With r2SCAN+rVV10, we obtain for the hexagonal Nb3S4(10-10)/cubic Fe(110) interface a W_sep of 2.20 J/m2, a minimum distance across the interface d_min of 2.21 angstrom and a ΔΦ (Nb3S4 relative to Fe) of -0.00163 eV.
Calculations on Ba substituting for K in KAs2 [C2/m] (1 in 12) with r2SCAN yield a calculated widest band gap in the vicinity of the Fermi level of 0.458 eV and a calculated HOMO-LUMO gap of 0.000 eV.
With r2SCAN, we obtain for HfTa5 [#65] a Hf 5d PDOS per atom integrated over occupied states of 3.1, a barycentre of the filled part of the Hf 5d band referenced to the Fermi energy of -1.68 eV, a Ta 5d PDOS per atom integrated over occupied states of 4.0 and a barycentre of the filled part of the Ta 5d band referenced to the Fermi energy of -1.67 eV.
With r2SCAN+SOC, we obtain for YAsS4 [P-1] a valence-band spin-splitting energy of 0.00 meV, an α (VB spin splitting) of 0.00 eV Å, a spin splitting of the conduction band of 0.00 meV and a conduction band spin splitting parameter αc of 0.00 eV Å.
With r2SCAN, we obtain for ordered SnS0.2Te0.8 [#44] (under an applied pressure of 2 GPa) an average volume per atom of 30.1 Å³ per atom.
Calculations on FeCrIrO6 [#163] (calculated at 300 K) with r2SCAN+U yield a heat-carrier mean free path (median) of 25 nm, a median speed of heat-carrying phonons of 3.1 km s⁻¹ and a median lifetime of heat-carrying phonons of 6.3 ps.
Calculations on CrB-type HfAl [Cmcm] with r2SCAN yield an ε1 at 633 nm of 3.7 and an optical dielectric constant (imaginary part, 633 nm) of 18.
With r2SCAN, we obtain for SrAgAu2Al2 [#164] an average volume per atom of 21.2 Å³ per atom.
Calculations on K3La2NpS6 [C2/m] with r2SCAN+rVV10 yield an energy above hull (E_hull) of 1 meV atom⁻¹, a cohesive energy per atom of 5.00 eV/atom and a D_calc of 4.05 g/cm^3.
Calculations on Sb2SeBr [R-3m] with HSE06 yield a calculated minimum direct band gap of 0.21 eV.
With r2SCAN, we obtain for Na2PbPuF8 [#47] an effective DOS Nv (T = 300 K) of 2.1e+20 cm^-3, a splitting between the top valence band and the next same-spin band of 0.50 eV and an E_VBM − E_VBM(opposite spin) of 0.01 eV.
With PBEsol, we obtain for MgRhPtAu [#47] a formation energy per atom of -0.35 eV/atom.
Calculations on AgInTeS [Cc] with r2SCAN+SOC (remark: The undoped crystal's own electrons and holes change the coefficient by 10 μV/K or more up to 10¹⁹ per cm³ at 900 K, and the second set's often at heavier doping and lower temperature too. Those values, of which some even have their sign reversed, hang on the gap, and on giving electrons and holes the same relaxation time. r2SCAN usually makes a gap too narrow. HSE06 gives these bands a gap of 1.09 eV) yield a carrier concentration n = p in the undoped material at 600 K of 2.8e+16 cm^-3 and a carrier concentration n = p in the undoped material at 900 K of 5.1e+17 cm^-3.
Calculations on GdCuS2 [#14] with r2SCAN yield an averaged Gd self-IFC of 119 N/m, an averaged Cu self-IFC of 64 N/m and an averaged S self-IFC of 118 N/m.
With r2SCAN with HSE06 band edges, we obtain for an In monovacancy (VIn) in Ba2InGaO5 [#74] a PL FWHM (300 K, electron capture, initial charge -2) of 0.56 eV.
With r2SCAN+rVV10 with HSE06 band edges, we obtain for the tetragonal SrO2(001)/orthorhombic AlGaN2(010) [wurtzite (10-10)] heterointerface a band offset VBM(SrO2) − VBM(AlGaN2) of -0.85 eV and a band offset CBM(SrO2) − CBM(AlGaN2) of -0.53 eV.
Calculations on CaMgPtGa [Amm2] with r2SCAN yield a free-carrier plasma energy without interband screening of 4.06 eV, a lowest unscreened intraband plasma energy over electric-field directions of 3.15 eV, a first (lowest) plasmon energy of 11.89 eV, a LSPR quality factor −ε′/ε″ (λ = 633 nm) of 0.49, a solar absorptance of an opaque sample of 37 % and a light transmittance τv of a 10 nm layer of 37 %.
Calculations on BaCu2As2 [#129] with r2SCAN yield a free-carrier plasma energy without interband screening of 4.35 eV, a lowest unscreened intraband plasma energy over electric-field directions of 2.29 eV, a first (lowest) plasmon energy of 12.91 eV, a solar absorptance of an opaque sample of 51 %, a light transmittance τv of a 10 nm layer of 55 % and a spectral width of the indefinite-permittivity range of 0.11 eV.
Calculations on SiBCNH3Cl5(012) surface [#11] with r2SCAN yield a surface energy of 0.03 J/m2.
With r2SCAN, we obtain for PdAs [#62] a ⟨q_Bader⟩(Pd) of -0.06 e and a ⟨q_Bader⟩(As) of 0.06 e.
With r2SCAN, we obtain for Y4Al4O11 [#1] (remark: signs depend on the cell's orientation) an electro-optic coefficient r33 of 2.06 pm/V, an electro-optic coefficient r23 of -1.48 pm/V, an electro-optic coefficient r11 of 1.08 pm/V, an electro-optic coefficient r61 of -0.93 pm/V, an electro-optic coefficient r13 of -0.91 pm/V and an electro-optic coefficient r51 of 0.71 pm/V.
With HSE06, we obtain for interstitial Li in amorphous La2O3 (mean over sites) (remark: this method missed its lab check; a learned potential made the glass; only 3 of 6 sites gave a value) a vertical level position in the gap measured from EV, charge change 0 to +1 of 2.82 eV and an EC − Et, vertical transition 0 → +1 of 1.98 eV.
Calculations on double perovskite Ba2ScTaO6 [Fm-3m] with r2SCAN yield an effective LO phonon energy ħω_LO of 74 meV.
Calculations on PdAu2Te6 [#162] with r2SCAN+rVV10 yield a N(EF) with SOC of 0.55 per eV per atom.